DFT results

Within r2SCAN+rVV10, C₁₄H₁₈Br₂I₂N₂ (space group P-1, No. 2) is found to have a ratio of bulk to shear moduli (K/G) of 2.10, a v_l of 2.68 km s⁻¹, a transverse wave speed c_T of 1.45 km s⁻¹, an average speed of sound of 1.62 km s⁻¹, a Debye temp. of 211 K and a glass limit of κ_lat of 0.60 W/(m·K).
Within r2SCAN, Ni₅Cu₂Zn₂ (space group C2/m, No. 12) (remark: metallic, and in good metals electrons carry most of the heat) is found to have a ratio of bulk to shear moduli (K/G) of 2.62, a v_l of 5.46 km s⁻¹, a transverse wave speed c_T of 2.75 km s⁻¹, an average speed of sound of 3.08 km s⁻¹, a Debye temp. of 411 K and a glass limit of κ_lat of 1.2 W/(m·K).
LaW2B6 (space group Immm) was studied in r2SCAN (remark: metallic, and in good metals electrons carry most of the heat), where its ratio of bulk to shear moduli (K/G) equals 1.39, its v_l equals 7.07 km s⁻¹, its transverse wave speed c_T equals 4.28 km s⁻¹, its average speed of sound equals 4.73 km s⁻¹, its Debye temp. equals 639 K and its glass limit of κ_lat equals 1.8 W/(m·K).
Within r2SCAN+U, CsSr₂Cr₂F₁₁ (space group I4/mmm, No. 139) is found to have a ratio of bulk to shear moduli (K/G) of 2.96, a v_l of 4.15 km s⁻¹, a transverse wave speed c_T of 2.00 km s⁻¹, an average speed of sound of 2.25 km s⁻¹, a Debye temp. of 267 K and a glass limit of κ_lat of 0.72 W/(m·K).
Within r2SCAN, KTP-type TlTiO(PO₄) is found to have a ratio of bulk to shear moduli (K/G) of 1.69, a v_l of 5.44 km s⁻¹, a transverse wave speed c_T of 3.13 km s⁻¹, an average speed of sound of 3.47 km s⁻¹, a Debye temp. of 430 K and a glass limit of κ_lat of 1.1 W/(m·K).
Ba₂RhSn₆ (space group P-3m1, No. 164) was studied in r2SCAN (remark: metallic, and in good metals electrons carry most of the heat), where its ratio of bulk to shear moduli (K/G) equals 1.53, its v_l equals 3.20 km s⁻¹, its transverse wave speed c_T equals 1.89 km s⁻¹, its average speed of sound equals 2.10 km s⁻¹, its Debye temp. equals 204 K and its glass limit of κ_lat equals 0.42 W/(m·K).
MnAgZn₃ (space group Cmcm, No. 63) was studied in r2SCAN (remark: metallic, and in good metals electrons carry most of the heat), where its ratio of bulk to shear moduli (K/G) equals 1.87, its v_l equals 4.61 km s⁻¹, its transverse wave speed c_T equals 2.58 km s⁻¹, its average speed of sound equals 2.87 km s⁻¹, its Debye temp. equals 348 K and its glass limit of κ_lat equals 0.90 W/(m·K).
Within r2SCAN+rVV10, Ba₂SnTe₂S₂ (space group P2₁/m, No. 11) is found to have a ratio of bulk to shear moduli (K/G) of 1.91, a v_l of 3.19 km s⁻¹, a transverse wave speed c_T of 1.77 km s⁻¹, an average speed of sound of 1.98 km s⁻¹, a Debye temp. of 183 K and a glass limit of κ_lat of 0.36 W/(m·K).
Ca₄N₂S (space group Cmcm, No. 63) was studied in r2SCAN, where its ratio of bulk to shear moduli (K/G) equals 1.73, its v_l equals 6.77 km s⁻¹, its transverse wave speed c_T equals 3.87 km s⁻¹, its average speed of sound equals 4.30 km s⁻¹, its Debye temp. equals 480 K and its glass limit of κ_lat equals 1.1 W/(m·K).
Within r2SCAN+rVV10, La₂SnSe₄ (space group C2/m, No. 12) is found to have a ratio of bulk to shear moduli (K/G) of 2.32, a v_l of 3.44 km s⁻¹, a transverse wave speed c_T of 1.80 km s⁻¹, an average speed of sound of 2.01 km s⁻¹, a Debye temp. of 189 K and a glass limit of κ_lat of 0.39 W/(m·K).
Ir2Zn3Sn2 (space group P63/mmc) was studied in r2SCAN (remark: metallic, and in good metals electrons carry most of the heat), where its ratio of bulk to shear moduli (K/G) equals 3.21, its v_l equals 4.25 km s⁻¹, its transverse wave speed c_T equals 1.99 km s⁻¹, its average speed of sound equals 2.25 km s⁻¹, its Debye temp. equals 257 K and its glass limit of κ_lat equals 0.68 W/(m·K).
Within r2SCAN, Ti₃CrB₄ (space group Pmmm, No. 47) (remark: metallic, and in good metals electrons carry most of the heat) is found to have a ratio of bulk to shear moduli (K/G) of 1.06, a v_l of 9.92 km s⁻¹, a transverse wave speed c_T of 6.41 km s⁻¹, an average speed of sound of 7.03 km s⁻¹, a Debye temp. of 971 K and a glass limit of κ_lat of 2.7 W/(m·K).
Within r2SCAN, Ti₂CrCoPt₂Al₂ (space group P-4m2, No. 115) (remark: metallic, and in good metals electrons carry most of the heat) is found to have a ratio of bulk to shear moduli (K/G) of 1.95, a v_l of 5.71 km s⁻¹, a transverse wave speed c_T of 3.15 km s⁻¹, an average speed of sound of 3.51 km s⁻¹, a Debye temp. of 434 K and a glass limit of κ_lat of 1.2 W/(m·K).
G-phase Sc₆Ni₇Al₁₆ was studied in r2SCAN (remark: metallic, and in good metals electrons carry most of the heat), where its ratio of bulk to shear moduli (K/G) equals 1.51, its v_l equals 7.40 km s⁻¹, its transverse wave speed c_T equals 4.39 km s⁻¹, its average speed of sound equals 4.86 km s⁻¹, its Debye temp. equals 587 K and its glass limit of κ_lat equals 1.5 W/(m·K).
Ba₃SrAu (space group Pm-3m, No. 221) was studied in r2SCAN (remark: metallic, and in good metals electrons carry most of the heat), where its ratio of bulk to shear moduli (K/G) equals 1.84, its v_l equals 2.55 km s⁻¹, its transverse wave speed c_T equals 1.43 km s⁻¹, its average speed of sound equals 1.60 km s⁻¹, its Debye temp. equals 124 K and its glass limit of κ_lat equals 0.21 W/(m·K).
Within r2SCAN, BaSrCa2In4 (space group R-3m) (remark: metallic, and in good metals electrons carry most of the heat) is found to have a ratio of bulk to shear moduli (K/G) of 1.79, a v_l of 3.37 km s⁻¹, a transverse wave speed c_T of 1.90 km s⁻¹, an average speed of sound of 2.12 km s⁻¹, a Debye temp. of 198 K and a glass limit of κ_lat of 0.39 W/(m·K).